Simulation summary

RuPtO4 in Cmmm, +2.4% biaxial strain in the (001) plane by HISS (remark: doubtful: the run may have ended in a false, metastable or unconverged electronic or spin state) → softest optical mode frequency at q = 0 (negative if unstable) -987.6 cm-1
Nb2OTe4Cl10 in P-1, No. 2 by r2SCAN+rVV10 → Nb 4d orbital occupancy per atom 2.9, normalized first moment of the occupied Nb 4d projected density of states about the VBM -3.73 eV, O 2p orbital occupancy per atom 4.7, normalized first moment of the occupied O 2p projected density of states about the VBM -4.15 eV, Te 5s orbital occupancy per atom 1.9, normalized first moment of the occupied Te 5s projected density of states about the VBM -10.47 eV
monoclinic ZrO2, germanium diffusing interstitially, q = +4 by CCSD(T) embedded in RPA+ (remark: this method missed its lab check) → diffusion barrier in the (1 0 0) plane 2.78 eV
SrInF5 in C2/c, No. 15, temperature: 300 K by r2SCAN meta-GGA → 3rd-order/2nd-order force ratio in percent for thermal displacements with classical statistics 19, percent 4-phonon contribution to τ⁻¹ of heat-carrying phonons 16, percentage contribution of tunneling to thermal conductivity 23
Ba3Bi2O6 in I4/mmm, No. 139, n-type carriers by r2SCAN+SOC (remark: The undoped crystal's own electrons and holes change the coefficient by 10 μV/K or more up to 10¹⁸ per cm³ at 600 K and up to 10¹⁹ at 900 K, and the second set's often at heavier doping and lower temperature too. Those values, of which some even have their sign reversed, hang on the gap, and on giving electrons and holes the same relaxation time. r2SCAN usually makes a gap too narrow. HSE06 gives these bands a gap of 1.00 eV) → Seebeck coefficient at 600 K and a carrier concentration of 1e+18 cm⁻³ -546 μV/K, Seebeck coefficient at 600 K and a carrier concentration of 1e+19 cm⁻³ -473 μV/K, Seebeck coefficient at 600 K and a carrier concentration of 1e+20 cm⁻³ -276 μV/K, Seebeck coefficient at 600 K and a carrier concentration of 1e+21 cm⁻³ -82 μV/K
TiVP in Pnma by r2SCAN meta-GGA → density of states at the Fermi energy 0.43 per eV per atom
amorphous Ga0.7Si0.3O1.65 on 4H-SiC by r2SCAN with hybrid band edges (remark: a learned potential made the glass; this method failed a lab check: barrier for electrons) → conduction-band offset ΔE_c (Ga0.7Si0.3O1.65 relative to 4H-SiC) -0.042 eV
YSc5N6 in C2/m, No. 12, temperature: 600 K by r2SCAN meta-GGA → lattice contribution to the thermal conductivity along a within one grain of size 100 nm 5.2 W/m-K, lattice thermal conductivity along the b axis within a single 100 nm grain 4.9 W/m-K, c-axis lattice thermal conductivity of a single 100 nm grain 5.2 W/m-K
TiFe2Cd in P4/mmm, No. 123 by r2SCAN meta-GGA (remark: doubtful: it relaxed to a cell whose proportions differ from the given one's by over 8%) → magnetic moment 0.87 Bohr magnetons per atom
Sr3Al2P4 in C2/c, Al on P's site, site 8f at 0.12 0.32 0.02, in the growth that favours it most by r2SCAN with HSE06 band edges → defect formation energy with E_F halfway between the VBM and CBM 2.22 eV
BiNiO3 in R3, No. 146 by r2SCAN+U and HSE06 (remark: signs depend on the cell's orientation) → piezoelectric tensor component e11 0.16 C/m2, piezoelectric tensor component e14 -0.15 C/m2, piezoelectric tensor component e15 -0.24 C/m2, piezoelectric tensor component e22 -0.23 C/m2, piezoelectric tensor component e31 0.65 C/m2, piezoelectric tensor component e33 0.91 C/m2
Ta2Cr3C2N3 in P3m1, No. 156 by DFT (PBEsol) → mean atomic volume 9.2 Å³/atom
Nb5Pb in Cmmm, No. 65, +1.2% shear, axes [001] and [100] by r2SCAN meta-GGA → density of states within about 0.2 eV of the Fermi energy 0.793 states/eV per atom, E(ε) − E(0) 0.623 meV/atom, shear stress component 0.881 GPa
Cu2PtGa in P21/m by r2SCAN meta-GGA → electric field gradient V_zz at Ga -5.52 ×10²¹ V/m², η of the EFG at Ga 0.93, Ga NQCC (absolute value) 22.8 MHz, highest Ga NQR frequency 13.0 MHz
tetragonal Cu2HgI4, -1.5% [001] uniaxial strain by DFT (PBEsol) → softest optical mode frequency at q = 0 (negative if unstable) 38.56 cm-1
Ca2Pt3AgSn4 in P-4m2, No. 115 by r2SCAN meta-GGA → Im ε_inter at ħω = 3 eV 6.2, Im ε_inter at ħω = 5 eV 6.9
KNi(SO4)2 in P-3, No. 147 by r2SCAN+U → magnetic moment 0.00 Bohr magnetons per atom
MgPb3O4 in P-43m by HISS (remark: doubtful: the cell is unstable against strain in DFT) → elastic stiffness coefficient c11 96.76 GPa, elastic stiffness coefficient c12 77.01 GPa, elastic stiffness coefficient c44 -119.0 GPa
BaLaPd2P2 in P-3m1, No. 164, pressurized to 1.5 GPa by DFT (PBEsol) → softest optical mode frequency at q = 0 (negative if unstable) 71.73 cm-1
La2Ir2Cd in C2/c by r2SCAN meta-GGA → computed bandgap energy 0.00 eV
ilmenite-type MgTiO3, Al_Ti, optimal growth conditions for forming the defect by r2SCAN with HSE06 band edges → defect formation energy of the +2 charge state for E_F at the valence band edge 0.79 eV, defect formation energy of the 0 charge state for E_F at the valence band edge 1.75 eV, defect formation energy of the -1 charge state for E_F at the valence band edge 3.26 eV
Ni2InO4 in Fd-3m, No. 227 by r2SCAN meta-GGA → E_f -1.33 eV atom⁻¹
SnSe on GaSe by r2SCAN+rVV10 with HSE06 band edges (remark: this method failed a lab check: barrier for holes) → valence band offset ΔE_v (positive if lower in SnSe) -1.66 eV
Zn(HSeO3)2·2H2O in P21/c, No. 14 by r2SCAN+rVV10 → Pugh's ratio B/G 1.58, longitudinal speed of sound 3.76 km/s, transverse acoustic velocity 2.20 km/s, average sound velocity 2.44 km/s, Debye characteristic temperature 336 K, minimum lattice thermal conductivity 0.97 W/m-K